CdZnTeSe (No. 160) was studied in HSE06+D3, where its unit cell volume (hexagonal axes) equals 331.1 Å³, its number of formula units Z equals 3 and its volume per atom equals 27.59 Å³.